Computed values

We ran r²SCAN+rVV10 on C12H15ClO3 [#4] and found that its average QTAIM atomic volume of C is 7.4 Å^3, its average QTAIM atomic volume of H is 6.0 Å^3, its average QTAIM atomic volume of O is 17.1 Å^3 and its average QTAIM atomic volume of Cl is 29.3 Å^3.